Calculated properties

intermetallic ZrPd8 (space group I4/mmm) was studied in SevenNet-l3i5 (machine-learned potential), where its modulus of rigidity (Hill average) equals 52.71 GPa, its Hill Young's modulus EH equals 143.5 GPa, its stiffness matrix element C11 equals 258.3 GPa, its stiffness matrix element C12 equals 104.8 GPa, its stiffness matrix element C13 equals 153.0 GPa and its stiffness matrix element C33 equals 216.1 GPa.
Sb4S2Te3Se (space group Pm) was studied in rVV10, where its modulus of rigidity (Hill average) equals 20.08 GPa, its Hill Young's modulus EH equals 50.50 GPa, its highest Γ-point phonon frequency of the simulation cell equals 191.1 1/cm, its Sb2STe2–Sb2SSe2 mixing energy (R-3m endmembers as reference) equals 2.323 meV/atom and its Hill-averaged Poisson ratio equals 0.258.
Within DFT (PBEsol), strontium bismuth oxide (Sr4Bi2O) (space group I4mm) is found to have a modulus of rigidity (Hill average) of 25.17 GPa, a Hill Young's modulus EH of 61.89 GPa, a stiffness matrix element C11 of 83.71 GPa, a stiffness matrix element C12 of 22.00 GPa and a stiffness matrix element C13 of 22.12 GPa.
magnesium scandium indium nitride (MgSc2InN) (space group P4/mmm) was studied in MACE-MPA-0 (machine-learned potential), where its modulus of rigidity (Hill average) equals 61.69 GPa, its Hill Young's modulus EH equals 150.4 GPa, its stiffness matrix element C11 equals 167.5 GPa, its stiffness matrix element C12 equals 69.04 GPa, its stiffness matrix element C13 equals 60.53 GPa and its stiffness matrix element C33 equals 109.5 GPa.
lanthanum scandium indium telluride (LaSc2In3Te6) (space group Cm) was studied in PET-OMat-S (machine-learned potential), where its modulus of rigidity (Hill average) equals 12.20 GPa, its Hill Young's modulus EH equals 31.93 GPa, its highest Γ-point phonon frequency of the simulation cell equals 202.4 1/cm, its ScInTe2–LaInTe2 mixing energy (R3m endmembers as reference) equals 11.20 meV/atom, its Hill-averaged Poisson ratio equals 0.308 and its speed of sound (longitudinal, polycrystalline) equals 2.831 km/s.
B1 RbCl was studied in PET-OMAD-S (machine-learned potential), where its modulus of rigidity (Hill average) equals 8.41 GPa, its Hill Young's modulus EH equals 21.54 GPa, its stiffness matrix element C11 equals 37.85 GPa, its stiffness matrix element C12 equals 5.57 GPa, its stiffness matrix element C44 equals 5.27 GPa and its Hill-averaged Poisson ratio equals 0.280. Measurements on it find a shear modulus of 7.63 GPa (rock salt, 295 K, Hill average from single-crystal stiffnesses, ultrasonic pulse), a Young's modulus of 21 GPa (cubic, polycrystal, 293 K), a C11 of 36.589 GPa (NaCl type, single crystal, 298 K, adiabatic), a C12 of 6.15 GPa (NaCl structure, single crystal, 298 K, adiabatic, ultrasonic), a C44 of 4.7 GPa (single crystal, 300 K) and a Poisson's ratio of 0.29 (cubic, 293 K, polycrystalline average calculated from single-crystal elastic data).
intermetallic Co3Cu4Ni (space group Pm) was studied in SevenNet-l3i5 (machine-learned potential), where its modulus of rigidity (Hill average) equals 68.12 GPa, its Hill Young's modulus EH equals 183.3 GPa, its highest Γ-point phonon frequency of the simulation cell equals 283.6 1/cm, its Co3Ni5–Co3Cu5 mixing energy (P2/m endmembers as reference) equals -0.963 meV/atom, its Hill-averaged Poisson ratio equals 0.345 and its speed of sound (longitudinal, polycrystalline) equals 5.661 km/s.
Within MACE-MPA-0 (machine-learned potential), YLu5Al2O2 (space group I4/mmm) is found to have a modulus of rigidity (Hill average) of 52.57 GPa, a Hill Young's modulus EH of 130.1 GPa, a highest Γ-point phonon frequency of the simulation cell of 325.4 1/cm, an Y3AlO–Lu3AlO mixing energy (Pm-3m endmembers as reference) of 1.182 meV/atom, a Hill-averaged Poisson ratio of 0.237 and a speed of sound (longitudinal, polycrystalline) of 4.237 km/s.
Within PET-MAD-S 1.6 (machine-learned potential), Nb3TaAs2N2 (space group Cm) is found to have a modulus of rigidity (Hill average) of 139.7 GPa, a Hill Young's modulus EH of 342.6 GPa, a Hill-averaged Poisson ratio of 0.227, a speed of sound (longitudinal, polycrystalline) of 6.473 km/s, a transverse elastic wave velocity in the polycrystal of 3.849 km/s and a Debye temperature (elastic) of 525.9 K.
lutetium bismuth oxide (LuBiO4) (space group C2/c) was studied in SevenNet-l3i5 (machine-learned potential), where its modulus of rigidity (Hill average) equals 50.50 GPa, its Hill Young's modulus EH equals 132.0 GPa, its Hill-averaged Poisson ratio equals 0.307, its speed of sound (longitudinal, polycrystalline) equals 4.364 km/s, its transverse elastic wave velocity in the polycrystal equals 2.303 km/s and its Debye temperature (elastic) equals 325.8 K.
Ga2Al2As3Sb (space group R3m) was studied in DFT (PBEsol), where its modulus of rigidity (Hill average) equals 37.14 GPa, its Hill Young's modulus EH equals 93.62 GPa, its stiffness matrix element C11 equals 120.8 GPa, its stiffness matrix element C12 equals 40.95 GPa, its stiffness matrix element C13 equals 32.90 GPa and its stiffness matrix element C33 equals 130.5 GPa.
Within MACE-MPA-0 (machine-learned potential), intermetallic Ta2WCo9 (space group R3m) is found to have a modulus of rigidity (Hill average) of 114.1 GPa, a Hill Young's modulus EH of 295.9 GPa, a stiffness matrix element C11 of 414.8 GPa, a stiffness matrix element C12 of 174.2 GPa, a stiffness matrix element C13 of 145.7 GPa and a stiffness matrix element C33 of 422.4 GPa.
intermetallic Ta7Co (space group Im-3m) was studied in EAM (force field), where its modulus of rigidity (Hill average) equals 57.96 GPa, its Hill Young's modulus EH equals 156.6 GPa, its stiffness matrix element C11 equals 217.1 GPa, its stiffness matrix element C12 equals 153.4 GPa, its stiffness matrix element C44 equals 86.50 GPa and its Hill-averaged Poisson ratio equals 0.351.
intermetallic MnMoRh2 (space group P4/mmm) was studied in SevenNet-l3i5 (machine-learned potential) (remark: not the ground state), where its modulus of rigidity (Hill average) equals 60.10 GPa, its Hill Young's modulus EH equals 162.1 GPa, its stiffness matrix element C11 equals 254.6 GPa, its stiffness matrix element C12 equals 94.22 GPa, its stiffness matrix element C13 equals 207.9 GPa and its stiffness matrix element C33 equals 298.3 GPa.
Within PET-OMAD-S (machine-learned potential), magnesium cadmium oxide (Mg3CdO4) (space group Pmmm) is found to have a modulus of rigidity (Hill average) of 89.27 GPa, a Hill Young's modulus EH of 224.3 GPa, a Hill-averaged Poisson ratio of 0.256, a speed of sound (longitudinal, polycrystalline) of 7.415 km/s, a transverse elastic wave velocity in the polycrystal of 4.244 km/s and a Debye temperature (elastic) of 642.3 K.
B1 PbS was studied in DFT-LDA, where its modulus of rigidity (Hill average) equals 34.87 GPa, its Hill Young's modulus EH equals 88.75 GPa, its stiffness matrix element C11 equals 163.2 GPa, its stiffness matrix element C12 equals 15.95 GPa, its stiffness matrix element C44 equals 20.04 GPa and its Hill-averaged Poisson ratio equals 0.273. Measurements on it find a shear modulus of 34.3 GPa (treated as isotropic solid), a Young's modulus of 70.2 GPa (300 K, from measured sound speeds, ultrasonic pulse-echo), a C11 of 127 GPa (rock salt, 300 K), a C12 of 29.8 GPa (galena, single crystal, 298 K), a C44 of 24.8 GPa (300 K) and a Poisson's ratio of 0.28 (galena, isotropic mean value for mineral).